Task: estimate the r²SCAN result for Ba2NF [P-3m1, No. 164].
Answer: formation energy relative to the convex hull 0.0 meV per atom, cohesive energy 4.40 eV/atom and calculated density 5.75 g cm⁻³

Task: estimate the r²SCAN+rVV10 result for FrYbMnSe3 [Cmcm, No. 63] (remark: One compound that might be among its lowest competing phases, FrYb3Se5 (structure by analogy, space group Pnma, with 36 atoms in its primitive cell), went uncalculated, so the energy above the hull may be too low).
Answer: formation energy relative to the convex hull 0.0 meV per atom

Q: What does r²SCAN give for Ca2PtRhO6 [C2/m]?
A: The formation energy relative to the convex hull is 0.0 meV per atom, the cohesive energy is 5.09 eV/atom, the calculated density is 7.00 g cm⁻³ and the formation energy with SOC is -1.866 eV/atom.

Q: What does r²SCAN give for SrZrO3 [R-3c, No. 167]?
A: The formation energy relative to the convex hull is 7 meV per atom, the cohesive energy is 6.79 eV/atom and the calculated density is 5.40 g cm⁻³.
In the lab, SrZrO3 (Pnma) shows a density of 5.48 g/cm³.

Task: estimate the r²SCAN result for monazite-type BiPO4 [P21/c, No. 14].
Answer: formation energy relative to the convex hull 0.0 meV per atom, cohesive energy 4.93 eV/atom, calculated density 6.80 g cm⁻³ and formation energy with SOC -1.992 eV/atom
Measurements on BiPO4 (P21/c) find a formation enthalpy of -1173 kJ/mol, or -2.026 eV/atom (monoclinic). Measurements on BiPO4 (P21/m) find a density of 6.323 g/cm³.

Q: What does r²SCAN give for BaSr2PbF8 [I4/mmm, No. 139]?
A: The formation energy relative to the convex hull is 10 meV per atom, the cohesive energy is 5.09 eV/atom, the calculated density is 5.36 g cm⁻³ and the formation energy with SOC is -3.765 eV/atom.

Q: What does r²SCAN+U+rVV10 give for Rb2CaMnI6 [R-3]?
A: The formation energy relative to the convex hull is 39 meV per atom, the calculated density is 4.20 g cm⁻³ and the formation energy with SOC is -1.453 eV/atom.

Q: What does r²SCAN+rVV10 give for Cs3LiCe2Se6 [C2/m, No. 12]?
A: The formation energy relative to the convex hull is 46 meV per atom, the cohesive energy is 4.10 eV/atom and the calculated density is 4.92 g cm⁻³.

Task: estimate the r²SCAN+rVV10 result for Cs3Mg2SnCl9 [P-3m1, No. 164].
Answer: formation energy relative to the convex hull 19 meV per atom, cohesive energy 3.54 eV/atom, calculated density 3.49 g cm⁻³ and formation energy with SOC -2.121 eV/atom

Task: estimate the r²SCAN+rVV10 result for Cs2ZnGeTe4 [I-42m].
Answer: formation energy relative to the convex hull 13 meV per atom, cohesive energy 2.90 eV/atom, calculated density 5.22 g cm⁻³ and formation energy with SOC -0.733 eV/atom

Task: estimate the r²SCAN+U result for BaNi(CO3)2 [R-3, No. 148].
Answer: formation energy relative to the convex hull 34 meV per atom and calculated density 4.27 g cm⁻³

Task: estimate the r²SCAN+rVV10 result for SrCa2SnS4 [P2/m, No. 10].
Answer: formation energy relative to the convex hull 55 meV per atom, cohesive energy 4.71 eV/atom, calculated density 3.52 g cm⁻³ and formation energy with SOC -1.940 eV/atom

Q: What does r²SCAN+rVV10 give for RbCeHgTe3 [Cmcm, No. 63]?
A: The formation energy relative to the convex hull is 0.0 meV per atom, the cohesive energy is 3.42 eV/atom, the calculated density is 6.14 g cm⁻³ and the formation energy with SOC is -1.189 eV/atom.

Task: estimate the r²SCAN result for Ca5Al2Sn [I4/mcm].
Answer: formation energy relative to the convex hull 38 meV per atom, cohesive energy 3.01 eV/atom, calculated density 2.48 g cm⁻³ and formation energy with SOC -0.402 eV/atom

Q: What does r²SCAN+rVV10 give for RbNaZnBr4 [P21/m, No. 11]?
A: The formation energy relative to the convex hull is 14 meV per atom, the cohesive energy is 2.90 eV/atom and the calculated density is 3.78 g cm⁻³.

Q: What does r²SCAN+U+rVV10 give for RbMgTiBr6 [C2/c, No. 15]?
A: The formation energy relative to the convex hull is 33 meV per atom and the calculated density is 3.52 g cm⁻³.

Task: estimate the r²SCAN result for K2ReO3 [P63/mcm].
Answer: formation energy relative to the convex hull 0.0 meV per atom, cohesive energy 4.81 eV/atom, calculated density 4.82 g cm⁻³ and formation energy with SOC -1.836 eV/atom

Task: estimate the r²SCAN result for K3TiOF5 [Cm, No. 8].
Answer: formation energy relative to the convex hull 22 meV per atom, cohesive energy 4.72 eV/atom and calculated density 2.78 g cm⁻³

Q: What does r²SCAN+rVV10 give for HfCl4 [C2/c, No. 15]?
A: The formation energy relative to the convex hull is 0.0 meV per atom, the cohesive energy is 4.55 eV/atom, the calculated density is 3.97 g cm⁻³ and the formation energy with SOC is -2.164 eV/atom.
In experiments on HfCl4 (P2/c), the cohesive energy is 4.33 eV per atom (heats of formation), the density is 3.9 g/cm³ and the formation enthalpy is -237 kcal/mol, or -2.06 eV/atom (298 K).

Task: estimate the r²SCAN+rVV10 result for SrGe3Cl8 [Cm, No. 8].
Answer: formation energy relative to the convex hull 119 meV per atom, cohesive energy 3.39 eV/atom and calculated density 2.94 g cm⁻³

Task: estimate the r²SCAN result for Sr2InNbO6 [P21/c, No. 14].
Answer: formation energy relative to the convex hull 0.0 meV per atom, cohesive energy 5.85 eV/atom and calculated density 5.92 g cm⁻³

Q: What does r²SCAN+rVV10 give for Na2LiAlSb2 [Ibam, No. 72]?
A: The formation energy relative to the convex hull is 0.0 meV per atom, the cohesive energy is 2.78 eV/atom, the calculated density is 3.60 g cm⁻³ and the formation energy with SOC is -0.576 eV/atom.

Q: What does r²SCAN+rVV10 give for CsLi2BiI6 [R-3, No. 148]?
A: The formation energy relative to the convex hull is 40 meV per atom, the cohesive energy is 2.62 eV/atom, the calculated density is 4.16 g cm⁻³ and the formation energy with SOC is -1.052 eV/atom.

Task: estimate the r²SCAN+rVV10 result for BaMgCdBr6 [P-31c, No. 163].
Answer: formation energy relative to the convex hull 60 meV per atom, cohesive energy 3.30 eV/atom and calculated density 4.25 g cm⁻³